Computed values

1. As2 Ge1 Ni7 Sn2 (I4/mmm, tetragonal): r2SCAN meta-GGA absorption of a small sphere in water (400 to 700 nm) 17 μm²/μm³, absorption of a small sphere in water (700 to 1350 nm) 3.5 μm²/μm³
2. Fe1 Si1 Zr1 (P4/nmm, tetragonal): r2SCAN meta-GGA absorption of a small sphere in water (400 to 700 nm) 16 μm²/μm³, absorption of a small sphere in water (700 to 1350 nm) 5.1 μm²/μm³
3. Cu1 Mo1 Pd6 (P4/mmm, tetragonal): r2SCAN meta-GGA absorption of a small sphere in water (400 to 700 nm) 9.3 μm²/μm³, absorption of a small sphere in water (700 to 1350 nm) 2.2 μm²/μm³
4. TiNbAs (Pmmn): r2SCAN meta-GGA absorption of a small sphere in water (400 to 700 nm) 12 μm²/μm³, absorption of a small sphere in water (700 to 1350 nm) 4.7 μm²/μm³
5. Ba2 In1 Sn3 (Fmmm, orthorhombic): r2SCAN meta-GGA absorption of a small sphere in water (400 to 700 nm) 16 μm²/μm³, absorption of a small sphere in water (700 to 1350 nm) 8.8 μm²/μm³
6. Al1 Ga1 Mg2 (C2/m, monoclinic): r2SCAN meta-GGA absorption of a small sphere in water (400 to 700 nm) 6.0 μm²/μm³, absorption of a small sphere in water (700 to 1350 nm) 2.6 μm²/μm³
7. Ca1 Ni2 Sc2 (P4/mbm, tetragonal): r2SCAN meta-GGA absorption of a small sphere in water (400 to 700 nm) 19 μm²/μm³, absorption of a small sphere in water (700 to 1350 nm) 7.6 μm²/μm³
8. Ca1 Sc1 Si2 (Amm2, orthorhombic): r2SCAN meta-GGA absorption of a small sphere in water (400 to 700 nm) 12 μm²/μm³, absorption of a small sphere in water (700 to 1350 nm) 8.2 μm²/μm³
9. Ir3 Si1 Y2 (R-3m, rhombohedral): r2SCAN meta-GGA absorption of a small sphere in water (400 to 700 nm) 14 μm²/μm³, absorption of a small sphere in water (700 to 1350 nm) 4.2 μm²/μm³
10. Rh5Cu2SiB2 (P4/mbm): r2SCAN meta-GGA absorption of a small sphere in water (400 to 700 nm) 16 μm²/μm³, absorption of a small sphere in water (700 to 1350 nm) 6.6 μm²/μm³
11. Ca1 Sr2 Te4 Y1 (P2/m, monoclinic): r2SCAN+rVV10 absorption of a small sphere in water (400 to 700 nm) 2.1 μm²/μm³, absorption of a small sphere in water (700 to 1350 nm) 13 μm²/μm³
12. Ag4 Mg5 Ni1 (P4/mmm, tetragonal): r2SCAN meta-GGA absorption of a small sphere in water (400 to 700 nm) 14 μm²/μm³, absorption of a small sphere in water (700 to 1350 nm) 3.4 μm²/μm³